Calculated properties

Ba4TiBi4 (P-43n) | r2SCAN+rVV10 | magnetic moment 0.00 μB per formula unit
orthorhombic Pt1 S1 Sn1 (Pmn2_1) | DFT-r2SCAN | magnetic moment 0.00 μB/formula unit
K2Ca4USi4O16 (P-1) | DFT-r2SCAN | net moment per formula unit 0.00 μB
monoclinic Al8 Ca3 O16 Rh1 (Cm) | DFT-r2SCAN (remark: the magnetic order is undecided) | magnetic moment 3.00 μB/formula unit
tetragonal Al1 Cu1 Hg2 Se4 (I-4) | r2SCANh | magnetic moment 0.00 μB/formula unit
LiCa2Y2AsS4 (C2/m) | r2SCAN+rVV10 | total magnetic moment 0.00 μB/formula unit
tetragonal In8 Ni1 Zr2 (P4/mmm) | DFT-r2SCAN | total spin moment 0.00 μB/formula unit
tetragonal Cs2 F4 Yb1 (I4/mmm) | DFT-r2SCAN (remark: the magnetic order is undecided) | total spin moment per formula unit 0.1 μB
trigonal P1 Pt1 Sc5 (P3m1) | DFT-r2SCAN | net magnetic moment 0.95 μB per formula unit
hexagonal scandium tribromide (P6_3/mmc) | HSE06+D3 | net moment per formula unit 0.00 μB
tetragonal Ba1 O6 Pd1 Si2 (I4/mmm) | r2SCAN+rVV10 | net moment 0.00 μB/formula unit
cubic Ba3 Fe4 O9 (Im-3) | r2SCAN+U | net magnetic moment 2.50 μB/formula unit